DFT results

At the r2SCAN level, Rh7Pt (space group Fm-3m) shows a nearest neighbours (Rh–Pt) of 2.70 Å and a nearest neighbours (Rh–Rh) of 2.70 Å.
According to r²SCAN+rVV10, CsH2SI (space group No. 51) has an electron mass (along a) of 0.42 m_e, an electron mass (along c) of 0.50 m_e and an electron mass (along b) of 0.71 m_e.
At the r²SCAN + spin-orbit coupling level, electrons in the conduction band of Sc2Mo3Si4 (space group No. 62) (remark: The undoped crystal's own electrons and holes change the coefficient by 10 μV/K or more up to 10²¹ per cm³ at 300 K, up to 10²¹ at 600 K and up to 10²¹ at 900 K, and the second set's often at heavier doping and lower temperature too. Those values, of which some even have their sign reversed, hang on the overlap, and on giving electrons and holes the same relaxation time. HSE06 gives these bands no gap) shows a highest power factor over relaxation time (300 K) of 7.0 ×10¹⁰ W/(m K² s), a highest power factor over relaxation time (600 K) of 7.1 ×10¹⁰ W/(m K² s) and a highest power factor over relaxation time (900 K) of 5.5 ×10¹⁰ W/(m K² s).
According to r²SCAN + spin-orbit coupling, holes in Mg2PtSi (space group P63/mmc) (remark: The undoped crystal's own electrons and holes change the coefficient by 10 μV/K or more up to 10²¹ per cm³ at 300 K, up to 10²¹ at 600 K and up to 10²¹ at 900 K, and the second set's often at heavier doping and lower temperature too. Those values hang on the overlap, and on giving electrons and holes the same relaxation time) has a Seebeck coefficient at 300 K (doping 1e+18 per cm³) of 1 μV/K, a Seebeck coefficient at 300 K (doping 1e+19 per cm³) of 1 μV/K, a Seebeck coefficient at 300 K (doping 1e+20 per cm³) of 1 μV/K and a Seebeck coefficient at 300 K (doping 1e+21 per cm³) of 2 μV/K.